Q: What does r²SCAN+rVV10 give for hexagonal INi2Y2 (space group P-6m2)?
A: The D_calc is 6.17 g cm⁻³, the E_hull (compound itself excluded from the hull) is 1 meV/atom, the cohesive energy is 4.71 eV/atom and the density of states at the Fermi energy is 0.84 per eV per atom.